DFT results

| compound | space group | method | work function [eV] |
|---|---|---|---|
| Ca2ZnGe3(133) surface | Fddd | r2SCAN | 3.9 |